DFT results

Na3Tl2I5 (R-3m) | r²SCAN+rVV10 | formation energy relative to the convex hull 15 meV/atom | cohesive energy (E_coh) 2.69 eV atom⁻¹ | ρ 5.08 g cm⁻³ | formation energy with SOC -1.115 eV atom⁻¹
rocksaline MgMoN2, Br substitutional on N (BrN), 1 in every 16 substituted | HSE | calculated largest energy gap near the Fermi level 0.345 eV | calculated highest occupied to lowest unoccupied eigenvalue gap 0.000 eV
CsNbO4Sr (P21/m) | r²SCAN | E(VB) − E(VB−1) 0.09 eV
AlMo2V (Ama2) | r²SCAN | EFG tensor eigenvalue V_zz for V 2.43 ×10²¹ V/m² | (V_xx − V_yy)/V_zz at the V site 0.27 | abs(C_Q) for V 3.05 MHz | maximum vanadium nuclear quadrupole resonance (NQR) frequency 0.650 MHz | EFG tensor eigenvalue V_zz for Al -0.25 ×10²¹ V/m² | (V_xx − V_yy)/V_zz at the Al site 0.86
CePt (Cmcm) | SCAN | enthalpy of formation -1.30 eV atom⁻¹; vs measured: formation enthalpy = -207.6 kJ/mol (298 K, high temperature calorimetry)
cubic PbSe(100) covered by orthorhombic NiSi(111) | r²SCAN+rVV10 | minimum distance across the interface d_min 2.31 angstrom | interface dipole potential 0.403 eV
La3O7Rh (Cmcm) | r²SCAN | EFG tensor eigenvalue V_zz for Rh 13.7 ×10²¹ V/m² | (V_xx − V_yy)/V_zz at the Rh site 0.95
cubic Mg2Si(110) covered by cubic BeSe(110) | r²SCAN+rVV10 | W_sep 0.45 J m⁻² | minimum distance across the interface d_min 2.41 angstrom | interface dipole potential 0.75 eV
Na2O7Se2 (P-1) | Slack's formula on r²SCAN's elastic constants | lattice thermal conductivity at 300 K from the Slack model 0.9 W/(m·K)
Ag2AlInSe4 (I-4) | r²SCAN+rVV10 | root-mean-square displacement of selenium along the c axis at 298 K 0.148 angstrom | Se RMS displacement ⊥ c at 298 K 0.132 angstrom
AlGaS2Te (Cc) | HSE | volume 25.9 Å^3/atom
Co3Ga12Mn (Amm2), j: 1.1, double counting: fixed, bands: pbesol, kelvin: 600 | PBEsol+DMFT at 600 K with J = 1.1 eV and a fixed double counting, paramagnetic | PM-state E_gap (DMFT) 0.0 eV | m*/m_band (DMFT) 1.78 | linear specific-heat coefficient γ (DMFT, per f.u.) 36.2 mJ/(mol K²) | maximum persistent local magnetic moment along one axis in the paramagnetic state (DMFT) 1.21 μ_B | largest unscreened (instantaneous) local moment along one axis within DMFT 2.34 μ_B
non-crystalline IGTO (Ga:Sn:In = 45:28:27) | r²SCAN with HSE06's shift (remark: a learned potential made the glass) | refractive index n at λ = 633 nm 2.011
Br4Fr2Mn (P21/m) | r²SCAN+U+rVV10 shifted to the HSE06 gap | direct absorption onset at α = 1 μm⁻¹ 4.84 eV | calculated onset energy in excess of the band gap E_g 0.19 eV | direct absorption onset at α = 10 μm⁻¹ 5.82 eV | direct-transition absorption coefficient α(589 nm) 0.00 per μm | ideal solar conversion efficiency of a 0.5 micron thick PV cell without phonon-assisted absorption 0.0 %
barium bismuth tantalate (Cmc21) | r²SCAN shifted to the HSE06 gap | n (E ∥ a, λ = 589 nm) 2.24 | n_b(589 nm) 2.25 | refractive index for 589 nm light polarised parallel to the c-axis 2.27
Al3MnY2 (P63/mmc) | r²SCAN | volume 20.1 Å^3/atom